When the AlAsSb (18.75% Sb)–InAlAs (25% In) heterointerface on a (001) AlP0.5Sb0.5 substrate is calculated with HSE06+SOC, the CBO (second layer relative to the first layer) is 0.145 eV, the VBO (first layer relative to the second layer) is 0.138 eV, the calculated E_g(first layer) is 1.582 eV and the calculated E_g(second layer) is 1.865 eV.
When the GaSb–CdSe heterointerface on a (110) CdSe substrate is calculated with HSE06+SOC (remark: this method failed a lab check: barrier for electrons), the CBO (second layer relative to the first layer) is -0.671 eV.